DFT results

compound & space group & case & method & remark & result \\
\hline
LaAuGa & Imm2, no. 44 & - & r2SCAN-L & - & density of states N(E) averaged over approximately E_F ± 0.4 eV 0.510 states/eV per atom \\
Mo₃SnS₇Te & P3m1, no. 156 & Cr_Mo center (site 1 of 3), 1 out of 9 & rVV10 & - & density of states N(E) averaged over approximately E_F ± 0.4 eV 0.157 states/eV per atom; net spin magnetic moment per cell 0.002 μ_B; largest single-site spin moment (m_max) 0.890 μ_B \\
TiMo₃S₇Se & Pm, no. 6 & Te_S center (site 6 of 7), 1 out of 28 & DFT-LDA & - & density of states N(E) averaged over approximately E_F ± 0.4 eV 0.336 states/eV per atom \\
HfTiTe₆ & P1, no. 1 & - & HSE12s & - & density of states N(E) averaged over approximately E_F ± 0.4 eV 0.270 states/eV per atom \\
Ti₄ZnN₃ & P6₃/mmc, no. 194 & - & N12 & - & density of states N(E) averaged over approximately E_F ± 0.4 eV 0.493 states/eV per atom \\
Pd₃CuZn₂ & P4/mmm, no. 123 & - & DFT (PBEsol) & - & density of states N(E) averaged over approximately E_F ± 0.4 eV 0.277 states/eV per atom \\
Hf₆Zn₄InPb & I4/mmm, no. 139 & - & SCAN+rVV10 & - & density of states N(E) averaged over approximately E_F ± 0.4 eV 0.702 states/eV per atom \\
Zr₂GaC & R3m, no. 160 & Li_Ga center, 1 out of 7 & vdW-DF2 & - & density of states N(E) averaged over approximately E_F ± 0.4 eV 0.521 states/eV per atom \\
TiCo₆Si₅ & Cmmm, no. 65 & under 6 GPa & DFT (PBEsol) & - & density of states N(E) averaged over approximately E_F ± 0.4 eV 0.746 states/eV per atom; largest single-site spin moment (m_max) 0.000 μ_B \\
MgScCuZn & F-43m, no. 216 & - & DFT (PBEsol) & - & density of states N(E) averaged over approximately E_F ± 0.4 eV 0.528 states/eV per atom \\
orthorhombic copper germanium selenide & - & Sb_Se center (next to 3 Cu and 1 Ge), 1 out of 15 & HSE06 hybrid DFT & - & density of states N(E) averaged over approximately E_F ± 0.4 eV 0.129 states/eV per atom \\
TaWV₂S₈ & P-6m2, no. 187 & Hᵢ[0] center, 36-atom host supercell & HSE06+D3(BJ) & doubtful: the cells may be in different spin or electronic states, so their differences needn't come from the stated change & density of states N(E) averaged over approximately E_F ± 0.4 eV 0.126 states/eV per atom; near-E_F spin polarization 24.73 %; net spin magnetic moment per cell 9.602 μ_B; largest single-site spin moment (m_max) 1.385 μ_B \\
Co₃Ni₅ & P2/m, no. 10 & Co_Ni[0] center (site 1 of 3), 32-atom host supercell & DFT (PBEsol) & - & density of states N(E) averaged over approximately E_F ± 0.4 eV 1.162 states/eV per atom; near-E_F spin polarization -65.17 %; net spin magnetic moment per cell 33.85 μ_B; largest single-site spin moment (m_max) 1.716 μ_B \\
PtPd₅GeSi₂ & Amm2, no. 38 & - & DFT (PBEsol) & - & density of states N(E) averaged over approximately E_F ± 0.4 eV 0.217 states/eV per atom \\
FeCu₂Al₄ & I4/mmm, no. 139 & Co_Cu center, 25% Co-doped & r2SCAN meta-GGA & - & density of states N(E) averaged over approximately E_F ± 0.4 eV 0.398 states/eV per atom; near-E_F spin polarization -35.90 %; net spin magnetic moment per cell 4.013 μ_B; largest single-site spin moment (m_max) 1.735 μ_B \\
Ba₂MgAg₂ & P4/mbm, no. 127 & V_Mg[0] center, 30-atom host supercell & DFT (PBEsol) & - & density of states N(E) averaged over approximately E_F ± 0.4 eV 0.726 states/eV per atom \\
AgCuAuI2Br2 & Ama2 & - & r2SCAN meta-GGA & - & density of states N(E) averaged over approximately E_F ± 0.4 eV 0.758 states/eV per atom; ΔE vs. C2 order 12.91 meV atom⁻¹ \\
LaAuInGa₂ & Imm2, no. 44 & - & r2SCAN meta-GGA & - & density of states N(E) averaged over approximately E_F ± 0.4 eV 0.289 states/eV per atom \\
Ba₂Ga₃Sn & Pmm2, no. 25 & V_Ba[0] center (next to 10 Ga and 2 Sn), 24-atom host supercell & r2SCAN meta-GGA & - & density of states N(E) averaged over approximately E_F ± 0.4 eV 0.395 states/eV per atom \\
Ti4W4C5 & R3m & B substituting for C (site 2 of 3), 1 in 10 & r2SCAN+D3(BJ) & - & density of states N(E) averaged over approximately E_F ± 0.4 eV 0.422 states/eV per atom \\
IrAlO₄ & Cmmm, no. 65 & - & vdW-DF & - & density of states N(E) averaged over approximately E_F ± 0.4 eV 0.452 states/eV per atom \\
6R-tantalum disulphide & - & Er_Ta center (site 1 of 2), 1 out of 8 & rVV10 & - & density of states N(E) averaged over approximately E_F ± 0.4 eV 0.599 states/eV per atom; near-E_F spin polarization -23.13 % \\
Mo2S2SeTe & P21/m & - & optB88-vdW & - & density of states N(E) averaged over approximately E_F ± 0.4 eV 0.314 states/eV per atom \\
CuPdAu₂Ni₂Sn₄ & P3m1, no. 156 & 1:1 superlattice & r2SCAN meta-GGA & - & density of states N(E) averaged over approximately E_F ± 0.4 eV 0.319 states/eV per atom \\